DFT results

At the PBEsol level, Sr3Nb4O9 [C2/m] shows a formation energy per atom of -2.72 eV per atom. According to r2SCAN, Rh4Sb3Si [#6] has a formation energy per atom of -0.57 eV per atom. At the r2SCAN level, BaK2O7Pu2 [#139] shows a formation energy per atom of -2.83 eV per atom. At the r2SCAN level, Li4RhSnO6 [C2] shows a formation energy per atom of -1.81 eV per atom. At the r2SCAN level, AgMg5Pt4 [#123] shows a formation energy per atom of -0.77 eV per atom. According to r2SCAN, SSc5Sn3 [#193] has a formation energy per atom of -1.11 eV per atom. According to r²SCAN+rVV10, Bi2Li4Mg2Se [#164] has a formation energy per atom of -0.79 eV per atom. According to r2SCAN, Ge3La2PPt4 [#6] has a formation energy per atom of -1.06 eV per atom.